We ran DFT (PBEsol) on Sc2GaAl2N5 in Imm2 and found that its volume of the conventional unit cell is 241.1 Å³, its number of formula units Z is 2 and its volume per atom is 12.06 Å³.
We ran r2SCAN+rVV10 on GaGeSe in R-3m and found that its volume of the conventional unit cell (hexagonal axes, Z = 6) is 433.4 Å³.
We ran r2SCAN meta-GGA on UCo2Ni2In in C2221 and found that its volume of the conventional unit cell (Z = 4) is 330.5 Å³.
We ran DFT-LDA on PbTiTe3 in R3m and found that its volume of the conventional unit cell (hexagonal axes, Z = 3) is 427.4 Å³ and its volume per atom is 28.49 Å³.
When Pt4GeSi3 in P21 is calculated with optB88-vdW, the volume of the conventional unit cell is 259.4 Å³ and the number of formula units Z is 2.
We ran r2SCAN+rVV10 on Pt3CuAs8 in R-3 and found that its volume of the conventional unit cell (hexagonal axes, 36 atoms) is 642.2 Å³ and its volume per atom is 17.84 Å³.
When Ni2GeSi in Pmc21 is calculated with PET-OMat-S (machine-learned potential), the volume of the conventional unit cell (8 atoms) is 103.1 Å³ and the volume per atom is 12.88 Å³.
When HfZr3Ag2 in P4mm is calculated with vdW-DF3-opt1, the volume of the conventional unit cell is 123.1 Å³ and the number of formula units Z is 1.
We ran r2SCAN meta-GGA on Ba2La4S7O in R3m and found that its volume of the conventional unit cell (hexagonal axes) is 1320 Å³, its number of atoms in the cell is 42 and its volume per atom is 31.43 Å³.
We ran r2SCAN+rVV10 on Ca5MnBi2N2 in P4/mmm and found that its volume of the conventional unit cell is 217.7 Å³, its number of formula units Z is 1 and its volume per atom is 21.77 Å³.
We ran r2SCAN meta-GGA on Zn4MoN4 in P21 and found that its volume of the conventional unit cell is 915.1 Å³ and its number of formula units Z is 8.
When SnSi2O6 in C2 is calculated with MACE-MPA-0 (machine-learned potential), the volume of the conventional unit cell is 268.1 Å³ and the number of atoms in the cell is 18.
We ran SevenNet-l3i5 (machine-learned potential) on TlAsTe2 in R-3m and found that its volume of the conventional unit cell (hexagonal axes, 12 atoms) is 379.5 Å³.
When PrRuBN in P4/nmm is calculated with r2SCAN meta-GGA, the volume of the conventional unit cell is 109.6 Å³ and the number of formula units Z is 2.
We ran r2SCAN+rVV10 on NiSn8 in P-62m and found that its volume of the conventional unit cell is 225.3 Å³, its number of atoms in the cell is 9 and its volume per atom is 25.03 Å³.
We ran PET-OMAD-S (machine-learned potential) on Cd3Zn3S5Te in P3m1 and found that its volume of the conventional unit cell (Z = 1) is 280.1 Å³.